First-principles data

| compound | symmetry | theory | cell volume V (hexagonal axes) [Å³] | number of formula units Z | volume per atom [Å³] |
|---|---|---|---|---|---|
| rhombohedral EuHf(BO3)2 | R-3 | r2SCAN meta-GGA | 363.0 | 3 | 12.10 |